- (001)-oriented CuWO4 surface (P2_1/c, no. 14), t_film = 10.5 Å: N12 (remark: not the ground state) surface ionization energy 6.9 eV
- AmTaF7 (P2_1/m, no. 11): r2SCAN shifted to the HSE06 gap calculated onset above band gap 0.01 eV, onset of direct absorption at 10 per μm 1.29 eV, direct absorption at 589 nm 0.00 per μm
- Ca3Pd2Cu7 (R-3m, no. 166): r2SCAN unscreened plasma energy of free electrons 4.79 eV, lowest plasmon 8.55 eV, plasmonic quality −ε1/ε2 at 633 nm 0.62, sunlight absorbed by an opaque piece 33 %, daylight through a 10 nm film 38 %, width of hyperbolic range 0.00 eV
- CaMg5As4 (P-3m1): HSE06 lattice constant a 4.304 Å, lattice constant c 13.83 Å, density 3.453 g/cm³, mean distance to the nearest neighbour 2.696 Å, shortest distance from Ca to its first shell of neighbours 3.068 Å, longest distance from Ca to its first shell of neighbours 3.068 Å
- Na2CuH3 (Cmce), self-trapped electron: r2SCAN (remark: no self-trapped carrier was found) trapping energy 0.00 eV
- CsGaSe2 (C2/c, no. 15), at 1.5 gigapascals: r2SCAN50 calculated band gap 6.0 eV
- Cu2GaBS4 (I-4, no. 82): HSE06 calculated band gap 3.1 eV
- P6/mmm LaCu2(0001) on Pmn21 Cu2CdSiS4(010): r2SCAN+rVV10 (remark: this method failed a lab check: work of separation) work of separation 1.17 J/m²
- Sc6Fe17Ga6Sb (Fm-3m, no. 225): r2SCAN density 6.51 g/cm³, energy above competing phases 134 meV/atom, cohesive energy 4.29 eV/atom, states at Fermi level 0.69 per eV per atom
- Sn(TeO3)2 (Pa-3, no. 205): evGW0 calculated band gap 6.4 eV
- La3S5 (P6_3/mcm, no. 193): HSE06 calculated band gap 0.0 eV
- BaHgO2 (R-3m, no. 166): r2SCAN shear modulus 10.8 GPa, Young's modulus 30.2 GPa, Poisson ratio 0.40, density 6.44 g/cm³, hydrostatic bulk modulus 47.1 GPa, universal anisotropy index 5.6
- GeB2O5 (P1): r2SCAN+rVV10 energy above hull 125 meV/atom, cohesive energy 6.07 eV/atom, density 2.87 g/cm³
- SrIn2S4 (Fddd, no. 70): r2SCAN+rVV10 mean Bader basin volume (Sr) 19.3 Å³, mean Bader basin volume (In) 18.0 Å³, mean Bader basin volume (S) 30.7 Å³
- LiBa2AgBr6 (R3, no. 146): MACE-MPA-0 (machine-learned potential) lowest optical phonon at the zone centre (negative if imaginary) 32.57 cm⁻¹
- Sr2CaMoO6 (P21/c), F on O's site, site 4e at 0.36 0.23 0.05: r2SCAN with HSE06 band edges (remark: further charges may be stable) transition level above valence band (+1/0) 3.04 eV, transition level below conduction band (+1/0) 0.74 eV
- Ba3MgTe2O9 (P-3m1, no. 164): r2SCAN permittivity at 633 nm (ε1) 1.9, permittivity at 633 nm (ε2) 1.1
- NbWAl6 (P4/mmm): r2SCAN electrons per atom (filled shells, Nb 4d) 4.8, band centre from the Fermi level (filled shells, Nb 4d) -2.81 eV, electrons per atom (filled shells, W 5d) 5.5, band centre from the Fermi level (filled shells, W 5d) -3.07 eV, electrons per atom (filled shells, Al 3p) 2.1, band centre from the Fermi level (filled shells, Al 3p) -4.72 eV
- P42/mnm TiO2(110) on Cmcm InVO4(010): r2SCAN+rVV10 work of separation 0.617 J/m², shortest distance across 2.06 Å, interface dipole 0.298 eV
- Pt3Ge (Imma, no. 74): HSE06 energy of formation -0.5 eV/atom
- TaNbNi2Si2 (Pmn21): HSE06 volume 13 Å³/atom
- Cu3VTe2S2 (Cmm2), at 600 K: r2SCAN lattice thermal conductivity within one 100 nm grain (a) 2.4 W/(m K), lattice thermal conductivity within one 100 nm grain (b) 2.1 W/(m K), lattice thermal conductivity within one 100 nm grain (c) 1.9 W/(m K)
- chalcopyrite AgGaSe2 (I-42d): r2SCAN electronic permittivity 7.77; vs experiment: electronic permittivity = 6.8 (298 K)
- Ba2Ca2InGa3Al4 (I4mm): PET-OMat-S (machine-learned potential) lowest optical phonon at the zone centre (negative if imaginary) 49.78 cm⁻¹
- (100)-oriented BaSrCu2S2F2 surface (P4mm, no. 99), terminated by SrCuSF over BaCuSF, from the bulk band edges: r2SCAN surface electron affinity 1.6 eV
- MoRu7 (P-6m2, no. 187): r2SCAN with the coupling to phonons Sommerfeld coefficient γ in r2SCAN, with any correction for spin-orbit coupling 24.41 mJ/(mol K²)
- In5Bi3 (I4/mcm): PBEsol volume 28 Å³/atom
- C6H12N2Te4 (P-1, no. 2): HSE06+D3 density 3.208 g/cm³, mean distance to the nearest neighbour 1.263 Å, lattice constant a 5.479 Å, lattice constant b 6.383 Å, lattice constant c 9.808 Å, mean distance from the Te site to its first shell of neighbours 2.103 Å
- Bi24Nb2O41 (P222, no. 16): PBEsol energy of formation -1.4 eV/atom
- MoCrC (P21/c): r2SCAN plasma frequency 2.31 eV, rms Fermi velocity 1.93 ×10⁵ m/s, resistivity times mean free path 19.0 ×10⁻¹⁶ Ω m², lowest plasma frequency 1.84 eV, highest plasma frequency 2.62 eV, resistivity times mean free path along best axis 15.6 ×10⁻¹⁶ Ω m²
- La10Bi3Sb3 (P-62m): r2SCAN+rVV10 net moment 0.2 μB/atom
- CsNa3P4O12·4H2O (Imm2, no. 44): r2SCAN rms displacement along one axis at 0 K (Cs) 0.056 Å, rms displacement along one axis at 0 K (Na) 0.067 Å, rms displacement along one axis at 0 K (H) 0.148 Å, rms displacement along one axis at 0 K (P) 0.046 Å, rms displacement along one axis at 0 K (O) 0.070 Å